{"compound": "Ba2RhRuO6", "space_group": "C2/m", "method": "DFT-HSE06", "calculated lowest direct bandgap [eV]": 1.55}
{"compound": "HfCu4Al3", "space_group": "P4/mmm", "method": "DFT (LDA)", "E_f [eV/atom]": -0.26}
{"compound": "KNaNdTaO5", "space_group": "P4/nmm", "method": "DFT-HSE06", "cell volume per atom [Å3/atom]": 15.2}
{"compound": "NbW2S8", "space_group": "P-3m1", "method": "rev-vdW-DF2", "density [g/cc]": 4.544, "mean nearest-neighbor separation [angstrom]": 2.211, "lattice parameter a [angstrom]": 7.144, "cell length c [angstrom]": 5.929, "mean distance d_avg of the 6 nearest atoms from the Nb site [angstrom]": 2.433}
{"compound": "V2AtBr5", "space_group": "C2", "method": "r2SCAN+U+rVV10", "E_f [eV/atom]": -0.89}
{"compound": "Ba2RhNbO6", "space_group": "Fm-3m", "method": "DFT-r2SCAN", "energy above the ground-state hull [meV atom⁻¹]": 12, "E_coh [eV/atom]": 5.97, "density [g/cc]": 7.08}
{"compound": "C12H34B12N4", "space_group": "P-1", "method": "r2SCAN+rVV10", "m*h (5° off [11−1]) [mₑ]": 5.7, "m*h (19° off [1−11]) [mₑ]": 19, "m*h (12° off [011]) [mₑ]": 28}
{"compound": "indium sesquitelluride", "space_group": "Cc", "method": "r2SCAN+rVV10", "elastic tensor component C44 [GPa]": 12.4, "elastic tensor component C55 [GPa]": 10.0, "elastic tensor component C66 [GPa]": 12.4, "elastic tensor component C15 [GPa]": 0.5, "elastic tensor component C25 [GPa]": 0.2, "elastic tensor component C35 [GPa]": -0.4}